DFT results

Compound & Symmetry & Theory & Unit-cell volume [Å³] & Number of formula units Z \\
\hline
dilithium sulfide & #194 & r2SCAN & 93.49 & 2 \\